r2SCAN+rVV10 run on AgCuHgGeSe4 in I-4, No. 82 finished: distance to the convex hull = 12 meV atom⁻¹, atomization energy per atom = 3.12 eV per atom, density of states at the Fermi energy = 0.005 per eV per atom, unrenormalized Sommerfeld coefficient γ_0 = 0.088 mJ/(mol K²), ρ = 6.47 g/cm3, heat of formation with spin-orbit effects included = -0.254 eV per atom
DFT (r2SCAN) run on YCo6As4 in P-6m2 finished: distance to the convex hull = 82 meV atom⁻¹, atomization energy per atom = 4.36 eV per atom, density of states at the Fermi energy = 0.41 per eV per atom, unrenormalized Sommerfeld coefficient γ_0 = 10.7 mJ/(mol K²), ρ = 8.40 g/cm3
DFT (r2SCAN) run on Co2ZnAl in P4/mmm, No. 123 finished: distance to the convex hull = 88 meV atom⁻¹, atomization energy per atom = 3.84 eV per atom, density of states at the Fermi energy = 0.44 per eV per atom, unrenormalized Sommerfeld coefficient γ_0 = 4.16 mJ/(mol K²), ρ = 7.57 g/cm3
DFT (r2SCAN) run on Sc2Ru3Ga3 in Pmmm, No. 47 finished: distance to the convex hull = 100 meV atom⁻¹, atomization energy per atom = 4.93 eV per atom, density of states at the Fermi energy = 0.47 per eV per atom, unrenormalized Sommerfeld coefficient γ_0 = 8.80 mJ/(mol K²), ρ = 8.17 g/cm3
r2SCAN+rVV10 run on BiP in C2/m, No. 12 finished: distance to the convex hull = 77 meV atom⁻¹, atomization energy per atom = 2.97 eV per atom, density of states at the Fermi energy = 0.31 per eV per atom, unrenormalized Sommerfeld coefficient γ_0 = 1.48 mJ/(mol K²), ρ = 7.10 g/cm3, heat of formation with spin-orbit effects included = 0.093 eV per atom
DFT (r2SCAN) run on Pd3AuSn in Cmcm finished: distance to the convex hull = 92 meV atom⁻¹, atomization energy per atom = 4.11 eV per atom, density of states at the Fermi energy = 0.35 per eV per atom, unrenormalized Sommerfeld coefficient γ_0 = 4.15 mJ/(mol K²), ρ = 12.52 g/cm3, heat of formation with spin-orbit effects included = -0.306 eV per atom
DFT (r2SCAN) run on CaIrZnGa in Cmc21, No. 36 finished: distance to the convex hull = 44 meV atom⁻¹, atomization energy per atom = 3.91 eV per atom, density of states at the Fermi energy = 0.51 per eV per atom, unrenormalized Sommerfeld coefficient γ_0 = 4.84 mJ/(mol K²), ρ = 7.98 g/cm3, heat of formation with spin-orbit effects included = -0.519 eV per atom
DFT (r2SCAN) run on CaPtInSn in C2/m, No. 12 finished: distance to the convex hull = 0.0 meV atom⁻¹, atomization energy per atom = 4.17 eV per atom, density of states at the Fermi energy = 0.29 per eV per atom, unrenormalized Sommerfeld coefficient γ_0 = 2.76 mJ/(mol K²), ρ = 8.59 g/cm3, heat of formation with spin-orbit effects included = -0.801 eV per atom
DFT (r2SCAN) run on Ba3PdAg in Cmcm, No. 63 finished: distance to the convex hull = 34 meV atom⁻¹, atomization energy per atom = 2.96 eV per atom, density of states at the Fermi energy = 0.68 per eV per atom, unrenormalized Sommerfeld coefficient γ_0 = 8.00 mJ/(mol K²), ρ = 5.13 g/cm3
DFT (r2SCAN) run on Ba2PdGa3 in Fmmm, No. 69 finished: distance to the convex hull = 62 meV atom⁻¹, atomization energy per atom = 3.36 eV per atom, density of states at the Fermi energy = 0.57 per eV per atom, unrenormalized Sommerfeld coefficient γ_0 = 8.04 mJ/(mol K²), ρ = 5.81 g/cm3
DFT (r2SCAN) run on YZn2 in Imma, No. 74 finished: distance to the convex hull = 0.0 meV atom⁻¹, atomization energy per atom = 2.81 eV per atom, density of states at the Fermi energy = 0.52 per eV per atom, unrenormalized Sommerfeld coefficient γ_0 = 3.69 mJ/(mol K²), ρ = 6.17 g/cm3
DFT (r2SCAN) run on MnRh4Zn2Ge in P4/mmm finished: distance to the convex hull = 10 meV atom⁻¹, atomization energy per atom = 4.52 eV per atom, density of states at the Fermi energy = 0.43 per eV per atom, unrenormalized Sommerfeld coefficient γ_0 = 8.08 mJ/(mol K²), ρ = 10.3 g/cm3
DFT (r2SCAN) run on MnAm6Si2S14 in P3, No. 143 finished: distance to the convex hull = 0.0 meV atom⁻¹, atomization energy per atom = 4.57 eV per atom, density of states at the Fermi energy = 0.59 per eV per atom, unrenormalized Sommerfeld coefficient γ_0 = 32.0 mJ/(mol K²), ρ = 6.65 g/cm3, heat of formation with spin-orbit effects included = -1.658 eV per atom
DFT (r2SCAN) run on Pt6CuZn3 in P21/m, No. 11 finished: distance to the convex hull = 63 meV atom⁻¹, atomization energy per atom = 4.62 eV per atom, density of states at the Fermi energy = 0.54 per eV per atom, unrenormalized Sommerfeld coefficient γ_0 = 12.6 mJ/(mol K²), ρ = 16.55 g/cm3, heat of formation with spin-orbit effects included = -0.354 eV per atom
DFT (r2SCAN) run on Zr2Rh2Ge in C2/c finished: distance to the convex hull = 80 meV atom⁻¹, atomization energy per atom = 6.10 eV per atom, density of states at the Fermi energy = 0.58 per eV per atom, unrenormalized Sommerfeld coefficient γ_0 = 6.90 mJ/(mol K²), ρ = 8.82 g/cm3
DFT (r2SCAN) run on Zr6CO in P-31c finished: distance to the convex hull = 40 meV atom⁻¹, atomization energy per atom = 6.57 eV per atom, density of states at the Fermi energy = 0.51 per eV per atom, unrenormalized Sommerfeld coefficient γ_0 = 9.68 mJ/(mol K²), ρ = 6.42 g/cm3
DFT (r2SCAN) run on TiCr3Ga2C2 in P3m1 finished: distance to the convex hull = 44 meV atom⁻¹, atomization energy per atom = 4.79 eV per atom, density of states at the Fermi energy = 0.33 per eV per atom, unrenormalized Sommerfeld coefficient γ_0 = 6.24 mJ/(mol K²), ρ = 6.19 g/cm3
DFT (r2SCAN) run on FeRu2Rh9 in P4/mmm, No. 123 finished: distance to the convex hull = 33 meV atom⁻¹, atomization energy per atom = 5.53 eV per atom, density of states at the Fermi energy = 0.98 per eV per atom, unrenormalized Sommerfeld coefficient γ_0 = 27.7 mJ/(mol K²), ρ = 12.05 g/cm3
DFT (r2SCAN) run on CrMnIr2 in P4/mmm, No. 123 finished: distance to the convex hull = 0.0 meV atom⁻¹, atomization energy per atom = 5.61 eV per atom, density of states at the Fermi energy = 0.76 per eV per atom, unrenormalized Sommerfeld coefficient γ_0 = 7.12 mJ/(mol K²), ρ = 15.05 g/cm3, heat of formation with spin-orbit effects included = -0.372 eV per atom
DFT (r2SCAN) run on Pd6GaSn2 in P-62m, No. 189 finished: distance to the convex hull = 1 meV atom⁻¹, atomization energy per atom = 4.34 eV per atom, density of states at the Fermi energy = 0.33 per eV per atom, unrenormalized Sommerfeld coefficient γ_0 = 6.93 mJ/(mol K²), ρ = 10.69 g/cm3, heat of formation with spin-orbit effects included = -0.559 eV per atom
DFT (r2SCAN) run on Y2Cu3ZnGa4 in P-4m2, No. 115 finished: distance to the convex hull = 0.0 meV atom⁻¹, atomization energy per atom = 3.78 eV per atom, density of states at the Fermi energy = 0.36 per eV per atom, unrenormalized Sommerfeld coefficient γ_0 = 8.4 mJ/(mol K²), ρ = 6.95 g/cm3
DFT (r2SCAN) run on Ba3InHf2O9 in P-3m1, No. 164 finished: distance to the convex hull = 45 meV atom⁻¹, atomization energy per atom = 6.23 eV per atom, density of states at the Fermi energy = 0.50 per eV per atom, unrenormalized Sommerfeld coefficient γ_0 = 17.8 mJ/(mol K²), ρ = 7.66 g/cm3, heat of formation with spin-orbit effects included = -3.104 eV per atom
r2SCAN+rVV10 run on GeAs in R3m, No. 160 finished: distance to the convex hull = 20 meV atom⁻¹, atomization energy per atom = 3.60 eV per atom, density of states at the Fermi energy = 0.02 per eV per atom, unrenormalized Sommerfeld coefficient γ_0 = 0.10 mJ/(mol K²), ρ = 5.08 g/cm3; vs observed: GeAs (tetragonal high-pressure phase (distorted NaCl), quenched, I4mm): density = 6.1 g/cm³ (X-ray density)
DFT (r2SCAN) run on Ca2MgAg4Al3 in P-4m2 finished: distance to the convex hull = 63 meV atom⁻¹, atomization energy per atom = 3.05 eV per atom, density of states at the Fermi energy = 0.47 per eV per atom, unrenormalized Sommerfeld coefficient γ_0 = 11.1 mJ/(mol K²), ρ = 4.80 g/cm3